| formula | space group | method | net magnetic moment per f.u. [μ_B] |
|---|---|---|---|
| Ca₄VO₆ (calcium vanadium oxide) | R3̄c | r²SCAN | 0.00 |
| Zr13Re2 | I4/m | r²SCAN | 0.00 |